First-principles data

Crystal; Symmetry; Functional; Result
La2Cd3Sn3; Pmmm; r2SCAN meta-GGA; "unit-cell volume (Z = 1) 213.8 Å³; volume per atom 26.72 Å³"
Y2InC; R-3m; LAK; unit-cell volume (hexagonal axes, Z = 3) 285.7 Å³